Simulation summary

PBEsol+DMFT predicts that Hf₄Ru₅Zn in P4/mmm (under 5 GPa) has a computed band gap E_g of 0.00 eV.
r2SCAN gives Li₂Ba₂US₅ in C2/m (temp. 300 K) a phononic part of the thermal conductivity for heat flow along the crystallographic a axis of 2.3 W/mK, a lattice contribution to the b-axis thermal conductivity of 4.1 W/mK and a κ_ph ∥ c of 1.6 W/mK.
r2SCAN gives Si₂Ge₃C in P3m1 an atomic volume of 18.1 A^3/atom.
r2SCAN + SOC predicts that conduction electrons in SrCuInS₃ in P2₁/m (remark: The undoped crystal's own electrons and holes change the coefficient by 10 μV/K or more up to 10¹⁸ per cm³ at 900 K, and the second set's often at heavier doping and lower temperature too. Those values hang on the gap, and on giving electrons and holes the same relaxation time. r2SCAN usually makes a gap too narrow. HSE06 gives these bands a gap of 1.67 eV) has a peak τ-scaled power factor σS²/τ at room temperature of 6.1 ×10¹⁰ W/(m K² s), a peak τ-scaled power factor σS²/τ at 600 K of 20 ×10¹⁰ W/(m K² s) and a peak τ-scaled power factor σS²/τ at 900 K of 32 ×10¹⁰ W/(m K² s).
r2SCAN predicts that Li₃CuNp₂Se₆ in C2/m has an electric field gradient (EFG) V_zz at copper nuclei of 0.84 ×10²¹ V/m², a copper electric field gradient (EFG) asymmetry parameter of 0.03, an absolute value of the nuclear quadrupole coupling constant of copper of 4.47 MHz and a highest ν_NQR(Cu) of 2.23 MHz.
HSE06 predicts that C6H14N8O2 in C2/c has a computed smallest direct gap of 6.58 eV and a bandgap calculated with spin–orbit coupling (SOC) of 6.51 eV.
r2SCAN+rVV10 gives C₂₂H₂₈N₂NiO₁₀ in P1̄ a magnetic moment of 0.03 μB per atom.
r2SCAN with HSE06 band edges gives Li on Ca's site in Ca5(BO3)3F in Cm (site 4b at 0.23 0.18 0.64, in the growth that favours it most) (remark: further charges may be stable) a defect formation energy at the valence band maximum (q = 0) of 0.93 eV and a defect formation energy at the valence band maximum (q = -1) of 2.65 eV.
r2SCAN predicts that chalcopyrite AgGaS₂ has a ΔE(VB1–VB2) of 0.22 eV.
r2SCAN predicts that Sc₅Pd₄Cu in P4/mmm has a hyperbolic spectral bandwidth Δ(ħω) of 0.00 eV and an avg. Im ε_inter for λ from 800 to 2500 nm of 15.
HSE06 predicts that SrSn₃Cl₈ in Pm3̄m has a computed band gap E_g of 3.47 eV.
HSE06 predicts that HgIn₂Se₂Te₂ in C2 has a lowest zone-center optical phonon frequency (negative if imaginary) of 38.10 cm^-1.
an optimally tuned hybrid with spin-orbit coupling predicts that Ba₂B₆O₉(OH)₄ in P2₁ (structure from r2SCAN relaxation) has a computed band gap E_g of 9.13 eV.
r2SCAN + SOC gives Mn₃NiAl₄ in Pmmm a Ni orbital moment for magnetization along the b axis of 0.026 Bohr magnetons.
r2SCAN+rVV10 gives Na₂TiI₆ in P2₁/c a nearest-neighbour bond length d(Ti–I) of 2.76 Å and a nearest-neighbour bond length d(Na–I) of 3.18 Å.
r2SCAN gives Y₃BiS₂ in P3̄m1 a hyperbolic spectral bandwidth Δ(ħω) of 0.30 eV and an avg. Im ε_inter for λ from 800 to 2500 nm of 23.